Computed values

compound; space group; case; theory; remark; result
PbCdF4; P4/mmm; at 20 GPa; HSE06; -; computed smallest valence-to-conduction band gap at the same k-point 5.421 eV
C₇H₁₃NO₂; P1̄, no. 2; -; r2SCAN+rVV10; -; "Pugh ratio (K/G) 1.52; speed of longitudinal sound waves 4.33 km s⁻¹; S-wave velocity VS 2.56 km s⁻¹; mean sound speed 2.84 km s⁻¹; Debye temperature 433 K; minimum lattice thermal conductivity κ_min 1.4 W m-1 K-1"
MgBe4SSe4; R3m; -; PBE0; -; computed bandgap 3.76 eV
Ca6Sb2AsP; P21/c; Sb vacancy, in the growth that favours it most; r2SCAN+rVV10 with HSE06 band edges; -; energy of defect formation with the Fermi level at the gap centre 1.89 eV
Sr₂TaNb₄O₉; P4/mmm, no. 123; substitutional N on the O site (next to 2 Ta), 1/18 substitution; r²SCAN; -; DOS within ~0.4 eV of EF 0.164 states/eV per atom
Ag₂WTe₄; I4̄2m, no. 121; -; r2SCAN+rVV10; -; "mass density 6.926 g/cm3; average nearest-neighbor distance 2.631 Å; unit cell dimension a 6.128 Å; unit cell dimension c 11.62 Å; average nearest-neighbor distance at the 3-coordinate Te site 2.686 Å"
MgZrAg; P4/nmm, no. 129; (101) surface plane, 12.6 Å thick; HSE06; -; workfunction 3.35 eV
Zr2Sb; I4/mmm; -; r²SCAN; metallic, and in good metals electrons carry most of the heat; "electronic contribution to the thermal conductivity at 300 K (Wiedemann–Franz law) 20 W m-1 K-1; Pugh ratio (K/G) 3.20; speed of longitudinal sound waves 4.65 km s⁻¹; S-wave velocity VS 2.18 km s⁻¹; mean sound speed 2.46 km s⁻¹; Debye temperature 258 K; minimum lattice thermal conductivity κ_min 0.63 W m-1 K-1"
orthorhombic perovskite SrZrO₃; Pnma, no. 62; O vacancy defect, Wyckoff position 4c at (0.48, 0.25, 0.57); DD-RSH-CAM; further charges may be stable; "ZPL position for hole capture by a center of charge +1 4.37 eV; lattice reorganization energy λ (h⁺ capture, initial q = +1) 1.08 eV; average phonon energy ⟨ħω⟩ for hole trapping at a defect of charge +1 57 meV; lower bound on the electron–phonon coupling strength (Huang–Rhys S) for hole capture at defect charge +1 18.8; classical barrier ΔEb for non-radiative hole capture in the +1 charge state 2.52 eV; PL band maximum ħω_max for radiative capture of a VBM hole in charge state +1 3.30 eV"
TiTa₃Mn₂; P4/mmm, no. 123; -; r²SCAN; -; formation energy from the elements -0.05 eV per atom
Mg₃CdZn₄Te₈; P3m1, no. 156; -; r²SCAN; -; electron band mass 0.14 m0
orthorhombic Bi₂SiO₅; Cmc2₁, no. 36; -; DD-r2SCANH; -; computed bandgap 4.82 eV